Calculated properties

[DFT (r2SCAN)] CaSrSbF2 (space group I4mm): energy above the ground-state hull = 39 meV atom⁻¹, cohesive energy (E_coh) = 4.61 eV per atom, density of states at the Fermi level = 0.14 per eV per atom, bare Sommerfeld coefficient = 1.70 mJ/(mol K²), calculated density = 4.48 g/cm^3, spin-orbit-corrected formation energy per atom = -2.977 eV per atom
[DFT (r2SCAN)] AcCH (space group C2/m): energy above the ground-state hull = 0.0 meV atom⁻¹, cohesive energy (E_coh) = 4.97 eV per atom, density of states at the Fermi level = 0.30 per eV per atom, bare Sommerfeld coefficient = 2.16 mJ/(mol K²), calculated density = 7.26 g/cm^3, spin-orbit-corrected formation energy per atom = -0.476 eV per atom
[r2SCAN, quasi-harmonic to first order, at constant pressure, with the electrons' part, if any] CuMoTi2 (space group P4/mmm): r2SCAN isobaric heat capacity at 300 K = 97.2 J/(mol K)
[r2SCAN+rVV10] Pt3CoSe8 (space group R-3m): energy above the ground-state hull = 40 meV atom⁻¹, cohesive energy (E_coh) = 4.13 eV per atom, density of states at the Fermi level = 0.29 per eV per atom, bare Sommerfeld coefficient = 8.3 mJ/(mol K²), calculated density = 8.29 g/cm^3, spin-orbit-corrected formation energy per atom = -0.380 eV per atom
[PET-OMAD-S (machine-learned potential)] Ti2S (space group P-3m1): 298.15 K entropy = 68.46 J/(mol K)
[DFT (r2SCAN)] Ru2ScGe (space group P4/mmm): energy above the ground-state hull = 62 meV atom⁻¹, cohesive energy (E_coh) = 5.70 eV per atom, density of states at the Fermi level = 0.45 per eV per atom, bare Sommerfeld coefficient = 4.20 mJ/(mol K²), calculated density = 9.10 g/cm^3
[DFT (r2SCAN)] TlAu5K3 (space group Imma): energy above the ground-state hull = 0.0 meV atom⁻¹, cohesive energy (E_coh) = 2.75 eV per atom, density of states at the Fermi level = 0.27 per eV per atom, bare Sommerfeld coefficient = 5.85 mJ/(mol K²), calculated density = 9.14 g/cm^3, spin-orbit-corrected formation energy per atom = -0.332 eV per atom
[PBEsol, harmonic] zinc-blende GeSi: PBEsol first phonon gap edge ratio (upper/lower, 1 if gapless) = 1.41, PBEsol zero-point energy = 47.6 meV atom⁻¹, PBEsol vibrational entropy S_vib at 298 K = 51.2 J/(mol K)
[DFT (r2SCAN)] Ga5Mn2 (space group P4/mbm): C_v(50 K) = 47.6 J/(mol K), C_v(100 K) = 113.4 J/(mol K), C_v(200 K) = 154.7 J/(mol K), C_v(298 K) = 165.2 J/(mol K), C_v(600 K) = 172.2 J/(mol K), C_v(1000 K) = 173.6 J/(mol K)
[DFT (r2SCAN)] HfAuB (space group Cmcm): energy above the ground-state hull = 77 meV atom⁻¹, cohesive energy (E_coh) = 6.08 eV per atom, density of states at the Fermi level = 0.22 per eV per atom, bare Sommerfeld coefficient = 1.56 mJ/(mol K²), calculated density = 15.25 g/cm^3, spin-orbit-corrected formation energy per atom = -0.771 eV per atom
[PBEsol+DMFT] Ru2BaGe2 (space group Fddd), (010)-plane biaxial strain: +1.5%: electronic specific-heat coefficient γ = 3.955 mJ/(mol K²)
[PBEsol+DMFT] Co4ScSb2(100) surface (space group P4_2/mnm), film thickness 3.6 Å: electronic specific-heat coefficient γ = 254.73 mJ/(mol K²)
[DFT (r2SCAN)] Ru3W (space group Pmmn): energy above the ground-state hull = 16 meV atom⁻¹, cohesive energy (E_coh) = 6.75 eV per atom, density of states at the Fermi level = 0.99 per eV per atom, bare Sommerfeld coefficient = 9.32 mJ/(mol K²), calculated density = 14.38 g/cm^3, spin-orbit-corrected formation energy per atom = -0.029 eV per atom
[DFT (r2SCAN)] bulk Pd2Sn: volume change vs. the unreacted elements = -12.2 %, Δ_fH = -167.4 kJ/mol, energy above the convex hull of competing phases = -7.5 kJ/mol
[DFT (r2SCAN)] LaRhTeO6 (space group P-31c): C_v(50 K) = 27.9 J/(mol K), C_v(100 K) = 67.5 J/(mol K), C_v(200 K) = 130.5 J/(mol K), C_v(298 K) = 167.4 J/(mol K), C_v(600 K) = 207.0 J/(mol K), C_v(1000 K) = 217.8 J/(mol K)
[DFT (r2SCAN)] AlRh4Ti2Y (space group R-3m): energy above the ground-state hull = 92 meV atom⁻¹, cohesive energy (E_coh) = 5.72 eV per atom, density of states at the Fermi level = 1.08 per eV per atom, bare Sommerfeld coefficient = 20.32 mJ/(mol K²), calculated density = 8.07 g/cm^3
[r2SCAN+rVV10] 43.9La2O3-56.1HfO2 glass (mol%) (remark: a learned potential made the glass): phonon contribution to the entropy at 300 K = 2.92 k_B per atom, zero-point vibrational energy = 55.7 meV atom⁻¹
[DFT (r2SCAN)] AuCuZr2 (space group P4mm): energy above the ground-state hull = 26 meV atom⁻¹, cohesive energy (E_coh) = 5.04 eV per atom, density of states at the Fermi level = 0.54 per eV per atom, bare Sommerfeld coefficient = 5.12 mJ/(mol K²), calculated density = 9.85 g/cm^3, spin-orbit-corrected formation energy per atom = -0.377 eV per atom
[DFT (r2SCAN)] ZnCuRhNi (space group F-43m): energy above the ground-state hull = 102 meV atom⁻¹, cohesive energy (E_coh) = 3.98 eV per atom, density of states at the Fermi level = 0.74 per eV per atom, bare Sommerfeld coefficient = 7.00 mJ/(mol K²), calculated density = 9.85 g/cm^3
[DFT (r2SCAN)] Mg2Pt9Sb (space group P4/mmm): energy above the ground-state hull = 24 meV atom⁻¹, cohesive energy (E_coh) = 5.26 eV per atom, density of states at the Fermi level = 0.64 per eV per atom, bare Sommerfeld coefficient = 18.0 mJ/(mol K²), calculated density = 17.08 g/cm^3, spin-orbit-corrected formation energy per atom = -0.469 eV per atom
[r2SCAN+rVV10] P15Ge5Te47S33 glass (remark: a learned potential made the glass; the alloy has partly unmixed): phonon contribution to the entropy at 300 K = 4.79 k_B per atom, zero-point vibrational energy = 32.2 meV atom⁻¹
[DFT (r2SCAN)] bulk Pt3Al: volume change vs. the unreacted elements = -4.54 %, Δ_fH = -284.4 kJ/mol, energy above the convex hull of competing phases = -22.0 kJ/mol, Young's modulus of elasticity = 226 GPa, bulk modulus (K) = 241 GPa, G = 84 GPa
[DFT (r2SCAN)] rock-salt protactinium nitride (PaN): energy above the ground-state hull = 0.0 meV atom⁻¹, cohesive energy (E_coh) = 7.37 eV per atom, density of states at the Fermi level = 0.55 per eV per atom, bare Sommerfeld coefficient = 2.60 mJ/(mol K²), calculated density = 13.46 g/cm^3, spin-orbit-corrected formation energy per atom = -1.805 eV per atom
[r2SCAN+rVV10] SnMgAg2Se4 (space group I-4): vibrational contribution to the entropy at 50 K = 73.6 J/(mol K), vibrational contribution to the entropy at 100 K = 152.0 J/(mol K), vibrational contribution to the entropy at 200 K = 264.8 J/(mol K), vibrational contribution to the entropy at 298 K = 339.2 J/(mol K), vibrational contribution to the entropy at 600 K = 474.4 J/(mol K), vibrational contribution to the entropy at 1000 K = 576.0 J/(mol K)
[PBEsol+DMFT] Sn3InNi2 (space group Pn-3m): electronic specific-heat coefficient γ = 6.744 mJ/(mol K²)
[PBEsol+DMFT] TiCo5 (space group Cm), -0.75% biaxial strain in the (010) plane: electronic specific-heat coefficient γ = 52.710 mJ/(mol K²)
[DFT (r2SCAN)] BaPtGa4 (space group Cmcm): energy above the ground-state hull = 116 meV atom⁻¹, cohesive energy (E_coh) = 3.72 eV per atom, density of states at the Fermi level = 0.33 per eV per atom, bare Sommerfeld coefficient = 4.62 mJ/(mol K²), calculated density = 7.98 g/cm^3, spin-orbit-corrected formation energy per atom = -0.533 eV per atom
[r2SCAN, harmonic, at constant volume] Li4ZnTeO6 (space group C2/m): harmonic vibrational heat capacity at 298 K calculated with r2SCAN = 226 J/(mol K)
[DFT (r2SCAN)] Li6ZnO4 (space group P42/nmc): vibrational contribution to the entropy at 50 K = 4 J/(mol K), vibrational contribution to the entropy at 100 K = 23 J/(mol K), vibrational contribution to the entropy at 200 K = 89 J/(mol K), vibrational contribution to the entropy at 298 K = 157 J/(mol K), vibrational contribution to the entropy at 600 K = 317 J/(mol K), vibrational contribution to the entropy at 1000 K = 450 J/(mol K)
[DFT (r2SCAN)] ScY2B6 (space group Pbam): energy above the ground-state hull = 93 meV atom⁻¹, cohesive energy (E_coh) = 6.12 eV per atom, density of states at the Fermi level = 0.35 per eV per atom, bare Sommerfeld coefficient = 7.47 mJ/(mol K²), calculated density = 4.57 g/cm^3
[DFT (r2SCAN)] In2Pd6P (space group P-62m): energy above the ground-state hull = 47 meV atom⁻¹, cohesive energy (E_coh) = 4.19 eV per atom, density of states at the Fermi level = 0.33 per eV per atom, bare Sommerfeld coefficient = 6.93 mJ/(mol K²), calculated density = 10.37 g/cm^3
[DFT (r2SCAN)] Cu13Ge3WS16 (space group P-43n): vibrational contribution to the entropy at 50 K = 112 J/(mol K), vibrational contribution to the entropy at 100 K = 333 J/(mol K), vibrational contribution to the entropy at 200 K = 723 J/(mol K), vibrational contribution to the entropy at 298 K = 1006 J/(mol K), vibrational contribution to the entropy at 600 K = 1551 J/(mol K), vibrational contribution to the entropy at 1000 K = 1964 J/(mol K)